Within r2SCAN+SOC, electrons in Cu2CdGeSe2S2 [Fmm2] (remark: The undoped crystal's own electrons and holes change the coefficient by 10 μV/K or more up to 10¹⁸ per cm³ at 600 K and up to 10¹⁹ at 900 K, and the second set's often at heavier doping and lower temperature too. Those values hang on the gap, and on giving electrons and holes the same relaxation time. r2SCAN usually makes a gap too narrow. HSE06 gives these bands a gap of 1.19 eV) is found to have a Seebeck coefficient at room temperature and a carrier concentration of 1e+18 cm⁻³ of -213 μV K⁻¹, a Seebeck coefficient at room temperature and a carrier concentration of 1e+19 cm⁻³ of -76 μV K⁻¹ and a Seebeck coefficient at room temperature and a carrier concentration of 1e+20 cm⁻³ of -37 μV K⁻¹. Holes in Lu3ScO6 [R-3] was studied in r2SCAN+SOC (remark: The holes are so heavy that they may hop rather than move in bands, which the calculation assumes), where its Seebeck coefficient at room temperature and a carrier concentration of 1e+18 cm⁻³ equals 744 μV K⁻¹, its Seebeck coefficient at room temperature and a carrier concentration of 1e+19 cm⁻³ equals 546 μV K⁻¹, its Seebeck coefficient at room temperature and a carrier concentration of 1e+20 cm⁻³ equals 350 μV K⁻¹ and its Seebeck coefficient at room temperature and a carrier concentration of 1e+21 cm⁻³ equals 164 μV K⁻¹. Within r2SCAN+SOC, holes in the valence band of sodium hydrogen fluoride (NaHF2) [R-3m] (remark: The holes are so heavy that they may hop rather than move in bands, which the calculation assumes) is found to have a Seebeck coefficient at room temperature and a carrier concentration of 1e+18 cm⁻³ of 838 μV K⁻¹, a Seebeck coefficient at room temperature and a carrier concentration of 1e+19 cm⁻³ of 640 μV K⁻¹, a Seebeck coefficient at room temperature and a carrier concentration of 1e+20 cm⁻³ of 444 μV K⁻¹ and a Seebeck coefficient at room temperature and a carrier concentration of 1e+21 cm⁻³ of 261 μV K⁻¹. Within r2SCAN+SOC, holes in the valence band of lanthanum gallium silicate (La3Ga5SiO14) [P3] (remark: The holes are so heavy that they may hop rather than move in bands, which the calculation assumes) is found to have a Seebeck coefficient at room temperature and a carrier concentration of 1e+18 cm⁻³ of 763 μV K⁻¹, a Seebeck coefficient at room temperature and a carrier concentration of 1e+19 cm⁻³ of 564 μV K⁻¹, a Seebeck coefficient at room temperature and a carrier concentration of 1e+20 cm⁻³ of 366 μV K⁻¹ and a Seebeck coefficient at room temperature and a carrier concentration of 1e+21 cm⁻³ of 166 μV K⁻¹. Within r2SCAN+SOC, electrons in Ba6Mg7F26 [Immm] is found to have a Seebeck coefficient at room temperature and a carrier concentration of 1e+18 cm⁻³ of -409 μV K⁻¹, a Seebeck coefficient at room temperature and a carrier concentration of 1e+19 cm⁻³ of -218 μV K⁻¹ and a Seebeck coefficient at room temperature and a carrier concentration of 1e+20 cm⁻³ of -71 μV K⁻¹. Electrons in SbSeS5 [P1] was studied in r2SCAN+SOC, where its Seebeck coefficient at room temperature and a carrier concentration of 1e+18 cm⁻³ equals -563 μV K⁻¹, its Seebeck coefficient at room temperature and a carrier concentration of 1e+19 cm⁻³ equals -365 μV K⁻¹, its Seebeck coefficient at room temperature and a carrier concentration of 1e+20 cm⁻³ equals -173 μV K⁻¹ and its Seebeck coefficient at room temperature and a carrier concentration of 1e+21 cm⁻³ equals -21 μV K⁻¹. Holes in the valence band of Sr4SbAsO [I4mm] was studied in HSE06+SOC, where its Seebeck coefficient at room temperature and a carrier concentration of 1e+18 cm⁻³ equals 459 μV K⁻¹, its Seebeck coefficient at room temperature and a carrier concentration of 1e+19 cm⁻³ equals 266 μV K⁻¹, its Seebeck coefficient at room temperature and a carrier concentration of 1e+20 cm⁻³ equals 100 μV K⁻¹ and its Seebeck coefficient at room temperature and a carrier concentration of 1e+21 cm⁻³ equals 29 μV K⁻¹. Within r2SCAN+SOC, holes in the valence band of zinc zirconate (ZnZrO3) [R-3c] is found to have a Seebeck coefficient at room temperature and a carrier concentration of 1e+18 cm⁻³ of 686 μV K⁻¹, a Seebeck coefficient at room temperature and a carrier concentration of 1e+19 cm⁻³ of 488 μV K⁻¹, a Seebeck coefficient at room temperature and a carrier concentration of 1e+20 cm⁻³ of 295 μV K⁻¹ and a Seebeck coefficient at room temperature and a carrier concentration of 1e+21 cm⁻³ of 134 μV K⁻¹.